We ran r2SCAN on Pt4B3 (C2/c) and found that its cell volume V is 352.8 Å³, its number of formula units Z is 4 and its volume per atom is 12.60 Å³.

We ran PBEsol on MnCo3PbSn3 (R3) and found that its unit cell volume (hexagonal axes) is 384.1 Å³ and its number of formula units Z is 3.

When palladium monohydride (Fm-3m) is calculated with HSEsol, the cell volume V is 66.56 Å³ and the number of formula units Z is 4.

We ran HSE06+D3(BJ) on HfPt2S2Se4 (C2/m) and found that its cell volume is 369.1 Å³ and its number of atoms in the cell is 18.

We ran HSE06 on CaGeN2 (Pca2_1) and found that its cell volume V (Z = 4) is 215.7 Å³.

We ran PBEsol on Y2InCu3O6 (C2/m) and found that its cell volume V (Z = 2) is 352.0 Å³ and its volume per atom is 14.67 Å³.

We ran r²SCAN+rVV10 on BaCrSb (P4/nmm) and found that its conventional cell volume (6 atoms) is 180.2 Å³.

We ran r2SCAN on chromic oxide (R-3c) and found that its cell volume (hexagonal axes) is 288.9 Å³ and its number of formula units Z is 6.

We ran r2SCAN on Sc15ZrMo8O48 (P1) and found that its cell volume V (72 atoms) is 845.3 Å³.

When Na2KPO4 (I-42m) is calculated with MACE-MPA-0 (machine-learned potential), the cell volume V is 234.1 Å³ and the number of formula units Z is 2.

When TaSnSi4CGe5 (R3) is calculated with PBEsol, the unit cell volume (hexagonal axes, 36 atoms) is 685.7 Å³ and the volume per atom is 19.05 Å³.

We ran PBE on CoRuAl2 (Fm-3m) and found that its volume of the conventional unit cell is 202.2 Å³, its number of atoms in the cell is 16 and its volume per atom is 12.64 Å³.